According to HISS, Pd3AgCu2 [P-3m1] has a conventional cell volume of 87.09 Å³, a number of formula units Z of 1 and a volume per atom of 14.51 Å³. At the r2SCAN level, Cd3PoSe2 [Imm2, no. 44] shows a unit cell volume of 381.0 Å³, a number of formula units Z of 2 and a volume per atom of 31.75 Å³.